Calculated properties

Calculations on Y3IrAu2 (P4/mmm) with DFT (r2SCAN) yield a g(EF) of 0.58 per eV per atom.